Within r2SCAN+rVV10, orthorhombic LaAg<sub>5</sub>Te<sub>4</sub> (space group Immm) is found to have an occupied Te 5s band center relative to the valence band maximum of -11.59 eV, a tellurium 5p occupation number per atom of 4.7 and an occupied Te 5p band center relative to the valence band maximum of -3.03 eV. RbLaCuSe3 (space group Cmcm) was studied in HSE06, where its maximum absolute site-projected moment within Cu spheres equals 0.38 μ_B and its maximum absolute site-projected moment within Se spheres equals 0.14 μ_B. C10H11F3O2S (space group P21) was studied in r2SCAN+rVV10, where its nearest-neighbour bond length d(H–O) equals 0.98 Å, its nearest-neighbour bond length d(C–H) equals 1.08 Å, its nearest-neighbour bond length d(C–F) equals 1.34 Å, its nearest-neighbour spacing d(C–C) equals 1.39 Å and its nearest-neighbour bond length d(O–S) equals 1.51 Å. Within r2SCAN+rVV10 with HSE06 band edges, the point defect C<sub>P</sub> in monoclinic ordered CdSnSb<sub>0.5</sub>P<sub>1.5</sub> (space group C2) (2b (0 0.77 0.5), allowed μ<sub>i</sub> giving the lowest defect E<sub>form</sub>) is found to have a formation energy in the 0 charge state with the Fermi level at the valence band maximum of 3.07 eV and a formation energy in the -1 charge state with the Fermi level at the valence band maximum of 3.10 eV. Within r²SCAN, monoclinic RbLaPdO<sub>3</sub> (space group C2/m) is found to have an average QTAIM charge of Rb of 0.82 e, an average QTAIM charge of La of 2.09 e, an average QTAIM charge of Pd of 0.75 e and an average QTAIM charge of O of -1.22 e. Within HSE06, monoclinic Sc<sub>3</sub>BiSeTe<sub>5</sub> (space group Cm) is found to have a calculated band gap of 1.28 eV. The point defect Al<sub>Si</sub> (next to 4 Si) in tetragonal ordered Sn<sub>0.125</sub>Ge<sub>0.25</sub>Si<sub>0.625</sub> (space group I-42m) (1 out of 25) was studied in PBEsol, where its ΔE<sub>sub</sub> equals 0.82 eV. NiAu3 (space group P4/mmm) was studied in WC, where its V/N equals 15.7 Å3/atom.